Ti2Se [P63/mmc], in the unit cell of Zr2Se; PBEsol+DMFT; Sommerfeld coefficient 8.253 mJ/(mol K²)